Calculated properties

Zn₄CdSe₅ in I-4m2, #119 / r²SCAN+rVV10 / total magnetic moment per atom: 0.0 μB/atom
V₃Nb₂P₂ in C2/m, #12 / r2SCAN / bare plasma frequency ωpl: 3.20 eV / root mean square (RMS) electron velocity on the Fermi surface: 2.61 ×10⁵ m/s / ρ0 × λ: 14.1 ×10⁻¹⁶ Ω m² / minimum plasma frequency: 3.03 eV / max. plasma freq.: 3.32 eV / resistivity–mean free path product along the best axis: 13.6 ×10⁻¹⁶ Ω m²
SnAg₂YS₄ in P2/m, #10 / r2SCAN / average Ag Bader charge: 0.50 e / average Y Bader charge: 2.02 e / average Sn Bader charge: 1.31 e / average S Bader charge: -1.08 e
AlCsSi₃O₈ in P-1, #2 / r2SCAN / m*h (13° off [111]): 9.4 mₑ / m*h (13° off [1−1−1]): 18 mₑ / m*h (15° off [01−1]): 46 mₑ